First-principles data

cubic antiperovskite BiNSr<sub>3</sub>, conduction-band electrons; r2SCAN+SOC (remark: The undoped crystal's own electrons and holes change the coefficient by 10 μV/K or more up to 10¹⁸ per cm³ at 600 K and up to 10¹⁹ at 900 K, and the second set's often at heavier doping and lower temperature too. Those values hang on the gap, and on giving electrons and holes the same relaxation time. r2SCAN usually makes a gap too narrow. HSE06 gives these bands a gap of 0.58 eV); thermoelectric power at 900 K and a carrier density of 1e+18 cm⁻³ -43 μV/K; thermoelectric power at 900 K and a carrier density of 1e+19 cm⁻³ -258 μV/K; thermoelectric power at 900 K and a carrier density of 1e+20 cm⁻³ -184 μV/K
Cs2GeSe4 in C2/m, electrons; HSE06+SOC; thermoelectric power at 900 K and a carrier density of 1e+18 cm⁻³ -676 μV/K; thermoelectric power at 900 K and a carrier density of 1e+19 cm⁻³ -478 μV/K; thermoelectric power at 900 K and a carrier density of 1e+20 cm⁻³ -280 μV/K; thermoelectric power at 900 K and a carrier density of 1e+21 cm⁻³ -88 μV/K
AlMg<sub>2</sub>N<sub>4</sub>Ta in Pmn2<sub>1</sub>, conduction-band electrons; r2SCAN+SOC; thermoelectric power at 900 K and a carrier density of 1e+18 cm⁻³ -675 μV/K; thermoelectric power at 900 K and a carrier density of 1e+19 cm⁻³ -477 μV/K; thermoelectric power at 900 K and a carrier density of 1e+20 cm⁻³ -286 μV/K; thermoelectric power at 900 K and a carrier density of 1e+21 cm⁻³ -127 μV/K
B-O<sub>5</sub>V<sub>2</sub>, conduction-band electrons; r2SCAN+SOC; thermoelectric power at 900 K and a carrier density of 1e+18 cm⁻³ -765 μV/K; thermoelectric power at 900 K and a carrier density of 1e+19 cm⁻³ -568 μV/K; thermoelectric power at 900 K and a carrier density of 1e+20 cm⁻³ -370 μV/K; thermoelectric power at 900 K and a carrier density of 1e+21 cm⁻³ -180 μV/K
BBaF<sub>3</sub>O in P2<sub>1</sub>/c, conduction-band electrons; r2SCAN+SOC; thermoelectric power at 900 K and a carrier density of 1e+18 cm⁻³ -646 μV/K; thermoelectric power at 900 K and a carrier density of 1e+19 cm⁻³ -450 μV/K; thermoelectric power at 900 K and a carrier density of 1e+20 cm⁻³ -269 μV/K; thermoelectric power at 900 K and a carrier density of 1e+21 cm⁻³ -149 μV/K
barytocalcite BaC<sub>2</sub>CaO<sub>6</sub>, conduction-band electrons; HSE06+SOC; thermoelectric power at 900 K and a carrier density of 1e+18 cm⁻³ -752 μV/K; thermoelectric power at 900 K and a carrier density of 1e+19 cm⁻³ -553 μV/K; thermoelectric power at 900 K and a carrier density of 1e+20 cm⁻³ -355 μV/K; thermoelectric power at 900 K and a carrier density of 1e+21 cm⁻³ -163 μV/K
Ba2TiS4 in Pnma, electrons; HSE06+SOC; thermoelectric power at 900 K and a carrier density of 1e+18 cm⁻³ -645 μV/K; thermoelectric power at 900 K and a carrier density of 1e+19 cm⁻³ -448 μV/K; thermoelectric power at 900 K and a carrier density of 1e+20 cm⁻³ -259 μV/K; thermoelectric power at 900 K and a carrier density of 1e+21 cm⁻³ -116 μV/K
monoclinic O<sub>3</sub>SiZn pyroxene, conduction-band electrons; HSE06+SOC; thermoelectric power at 900 K and a carrier density of 1e+18 cm⁻³ -526 μV/K; thermoelectric power at 900 K and a carrier density of 1e+19 cm⁻³ -330 μV/K; thermoelectric power at 900 K and a carrier density of 1e+20 cm⁻³ -149 μV/K
RbCdZrF7 in Cmcm, holes; r2SCAN+SOC (remark: The holes are so heavy that they may hop rather than move in bands, which the calculation assumes); thermoelectric power at 900 K and a carrier density of 1e+18 cm⁻³ 824 μV/K; thermoelectric power at 900 K and a carrier density of 1e+19 cm⁻³ 626 μV/K; thermoelectric power at 900 K and a carrier density of 1e+20 cm⁻³ 427 μV/K; thermoelectric power at 900 K and a carrier density of 1e+21 cm⁻³ 224 μV/K
fluorite-type F<sub>2</sub>Ra, conduction-band electrons; HSE06+SOC; thermoelectric power at 900 K and a carrier density of 1e+18 cm⁻³ -526 μV/K; thermoelectric power at 900 K and a carrier density of 1e+19 cm⁻³ -330 μV/K; thermoelectric power at 900 K and a carrier density of 1e+20 cm⁻³ -149 μV/K
In<sub>2</sub>SeTe<sub>2</sub> in I4<sub>1</sub>md, p-type transport; r2SCAN+SOC; thermoelectric power at 900 K and a carrier density of 1e+18 cm⁻³ 670 μV/K; thermoelectric power at 900 K and a carrier density of 1e+19 cm⁻³ 474 μV/K; thermoelectric power at 900 K and a carrier density of 1e+20 cm⁻³ 286 μV/K; thermoelectric power at 900 K and a carrier density of 1e+21 cm⁻³ 119 μV/K
SeTeZn<sub>2</sub> in R3m, p-type transport; r2SCAN+SOC (remark: The undoped crystal's own electrons and holes change the coefficient by 10 μV/K or more up to 10¹⁸ per cm³ at 900 K, and the second set's often at heavier doping and lower temperature too. Those values hang on the gap, and on giving electrons and holes the same relaxation time. r2SCAN usually makes a gap too narrow. HSE06 gives these bands a gap of 1.26 eV); thermoelectric power at 900 K and a carrier density of 1e+18 cm⁻³ 518 μV/K; thermoelectric power at 900 K and a carrier density of 1e+19 cm⁻³ 365 μV/K; thermoelectric power at 900 K and a carrier density of 1e+20 cm⁻³ 190 μV/K; thermoelectric power at 900 K and a carrier density of 1e+21 cm⁻³ 75 μV/K